S4 Sc2 Sr1 (space group Pnma), $\mathrm{Mn_{Sc}}$ defect, on the 4c site with fractional coordinates (0.08, 0.25, 0.9) / r2SCAN with HSE06 band edges / ZPL energy for electron capture by the 0 charge state 1.27 eV / Franck–Condon shift for electron capture at charge 0 0.56 eV / ⟨ħω⟩ (e⁻ capture, initial q = 0) 34 meV / Huang–Rhys factor S (lower bound, electron capture, q = 0) 16.5 / classical nonradiative multiphonon (NMP) barrier for electron capture in charge state 0 0.23 eV / photoluminescence peak energy for radiative recombination of a conduction-band electron with the defect in charge state 0 0.71 eV